CsNaC2 (Pbcm) | r²SCAN | electron mass (along c): 0.55 m_e | electron mass (along b): 0.59 m_e | electron mass (along a): 36 m_e
SnLa3Na3S8 (#166) | r²SCAN+rVV10 | electron mass (in the ab plane): 0.32 m_e | electron mass (along c): 0.86 m_e
Rb5Zr2F13 (C2/m) | r²SCAN | electron mass (at 6° from the normal to the ab plane): 3.7 m_e | electron mass (at 6° from a): 6.1 m_e | electron mass (along b): 6.6 m_e
CaSrOTe (#129) | r²SCAN | electron mass (in the ab plane): 0.25 m_e | electron mass (along c): 1.4 m_e
Ba2ScPuS6 (P21/c) | r²SCAN+rVV10 | electron mass (along b): 4.1 m_e | electron mass (at 20° from the normal to the bc plane): 12 m_e
K2ReBr4Cl2 (C2/m) | r²SCAN+rVV10 | electron mass (normal to the bc plane): 2.0 m_e | electron mass (along c): 3.1 m_e | electron mass (along b): 3.1 m_e
GaZnON (#26) | r²SCAN | electron mass (along a): 0.18 m_e | electron mass (along c): 0.18 m_e | electron mass (along b): 0.19 m_e
Rb2KH3 (Immm) | r²SCAN+rVV10 | electron mass (along a): 0.45 m_e | electron mass (along b): 0.51 m_e | electron mass (along c): 0.58 m_e
SnC2O4 (C2/c) | r²SCAN+rVV10 | electron mass (at 13° from c): 3.0 m_e | electron mass (at 13° from the normal to the bc plane): 7.5 m_e | electron mass (along b): 9.8 m_e
InMnNaBr4 (#11) | r²SCAN+U+rVV10 | electron mass (at 2° from c): 0.57 m_e | electron mass (along b): 1.3 m_e | electron mass (at 2° from the normal to the bc plane): 5.1 m_e
Ra(AsF6)2 (P1) | r²SCAN+rVV10 | electron mass (at 19° from the normal to the ac plane): 0.87 m_e | electron mass (at 20° from a): 0.88 m_e | electron mass (at 11° from c): 0.94 m_e
TlKSiS3 (#12) | r²SCAN+rVV10 | electron mass (along b): 0.79 m_e | electron mass (at 6° from [10−1]): 0.85 m_e | electron mass (at 15° from [101]): 2.6 m_e